1. CrHI4 [#15]: r2SCAN+U+rVV10 d_NN(H–I) 1.91 Å, d_NN(Cr–I) 2.72 Å
2. Ni8Ga2B [#71]: r2SCAN d_NN(Ni–B) 1.95 Å, d_NN(Ni–Ga) 2.45 Å, closest Ni–Ni contact distance 2.45 Å
3. Ba2Fe2Ti4O13 [#12]: r2SCAN+U d_NN(Ti–O) 1.80 Å, d_NN(Fe–O) 1.92 Å, d_NN(Ba–O) 2.69 Å
4. Sr3InTi2O9 [#164]: r2SCAN d_NN(Ti–O) 1.89 Å, d_NN(In–O) 2.11 Å, d_NN(Sr–O) 2.78 Å
5. Nb12Al3Sb [#47]: r2SCAN closest Nb–Nb contact distance 2.51 Å, d_NN(Nb–Al) 2.86 Å, d_NN(Nb–Sb) 2.94 Å
6. Rb3NaOs2O8 [P-3m1]: r2SCAN d_NN(Os–O) 1.77 Å, d_NN(Na–O) 2.41 Å, d_NN(Rb–O) 2.72 Å
7. Cu3P8S6Cl3 [#62]: r2SCAN d_NN(P–S) 2.08 Å, d_NN(Cu–P) 2.21 Å, d_NN(Cu–Cl) 2.29 Å
8. K3Li2PdF9 [#164]: r2SCAN d_NN(Li–F) 1.82 Å, d_NN(Pd–F) 1.92 Å, d_NN(K–F) 2.70 Å